{"compound": "Si2Te", "space_group": "Cmcm", "system": "holes", "method": "HSE06+SOC", "Seebeck coefficient at 900 K (doping 1e+18 per cm³) [μV/K]": -20, "Seebeck coefficient at 900 K (doping 1e+20 per cm³) [μV/K]": 109, "Seebeck coefficient at 900 K (doping 1e+21 per cm³) [μV/K]": 64}